Simulation summary

We ran DFT-r2SCAN on Nb2RuPdSn2 (No. 122) and found that its largest linear electro-optic coefficient is 2.87 pm/V, its maximum electro-optic figure of merit n³r is 337 pm/V and its maximum n³r/ε with ε along the applied field is 9.63 pm/V. We ran DFT-r2SCAN on Ca5Zr3F22 (No. 18) and found that its largest linear electro-optic coefficient is 0.22 pm/V, its maximum electro-optic figure of merit n³r is 0.86 pm/V and its maximum n³r/ε with ε along the applied field is 0.09 pm/V. We ran DFT-r2SCAN on Zn2SnSiAs4 (No. 82) and found that its largest linear electro-optic coefficient is 3.42 pm/V, its maximum electro-optic figure of merit n³r is 144 pm/V and its maximum n³r/ε with ε along the applied field is 10.2 pm/V. We ran r2SCAN and r2SCAN+rVV10 on MgGa2TeSe3 (No. 1) and found that its largest linear electro-optic coefficient is 5.43 pm/V, its maximum electro-optic figure of merit n³r is 89.4 pm/V and its maximum n³r/ε with ε along the applied field is 9.61 pm/V.